Calculations on the (11-20) ordered Cd0.5Hg0.5S surface [P3m1] (slab thickness = 8.3 Å) with HSE12s yield a calculated minimum vertical band gap of 2.303 eV.
Calculations on a film of F-43m ZnS(110) on Pnma Sb2S3(100) with r2SCAN+rVV10 yield a W_sep of 0.29 J m⁻², a d_min (film–substrate) of 2.50 Å and an interface dipole potential of 0.70 eV.
With r2SCAN, we obtain for La2IrAl3 [P63/mmc] a CIE L* of 80, an a* value of 1, a colour coordinate b* of 1 and a CIELAB chroma of 2.
Calculations on Y2GeWO8 [I-4] with r2SCAN with spin–orbit coupling yield a valence-band spin splitting Δ_v of 9 meV, a conduction band spin-splitting energy of 0.00 meV and a spin-splitting coefficient α_CB of 0.06 eV Å.